| Compound | Symmetry | Theory | Result |
|---|---|---|---|
| InSb (indium monoantimonide) | P63/mmc | SCAN+rVV10 | cell volume (Z = 2) 111.2 Å³ |
| CuAlTe2 | I-42d | r2SCAN+D4 | cell volume (Z = 4) 433.0 Å³ |
| BaSrMnCu2As2O2 | I4mm | r²SCAN | cell volume (Z = 2) 310.5 Å³ |
| Rb4V2O7 | C2/m | r²SCAN | cell volume 516.9 Å³; number of atoms in the cell 26 |
| La2MoO6 | C2/c | r²SCAN | cell volume (Z = 4) 487.8 Å³ |
| BeZn2S2Te | Imm2 | MACE-MPA-0 (machine-learned potential) | cell volume (12 atoms) 251.8 Å³ |
| kesterite AZTS | - | HSE06 | cell volume 372.6 Å³; number of atoms in the cell 16; volume per atom 23.29 Å³ |
| WNbV2C3 | R3m | GGA-PBEsol | cell volume (hexagonal axes) 222.0 Å³; number of atoms in the cell 21; volume per atom 10.57 Å³ |
| Ga4PAs2Sb | P3m1 | GFN1-xTB (tight binding) | cell volume 198.4 Å³; number of formula units Z 1; volume per atom 24.80 Å³ |
| CoAs (cobalt monoarsenide) | Cmc21 | GGA-PBEsol | cell volume 317.2 Å³; number of formula units Z 12 |
| AlB3N4 | P-6m2 | PBE+D3(BJ) | cell volume (8 atoms) 82.89 Å³; volume per atom 10.36 Å³ |
| Pb3S2Te | P-3m1 | r²SCAN | cell volume (6 atoms) 175.1 Å³ |